DFT results

Formula & Symmetry & Method & Remark & Result \\
\hline
WSe3 & Pbca & r²SCAN+rVV10 & doubtful: it relaxed to a cell whose proportions differ from the given one's by over 8% & conventional cell volume 924.9 Å³; number of formula units Z 8 \\
AgAl4 & R-3m & EAM (force field) & - & conventional cell volume (hexagonal axes, 15 atoms) 249.4 Å³ \\
AuInPd2 & #139 & r2SCAN & - & conventional cell volume (Z = 2) 133.3 Å³ \\
Nb4VCrMn6 & I4/mmm & PBEsol & - & conventional cell volume 311.3 Å³; number of atoms in the cell 24 \\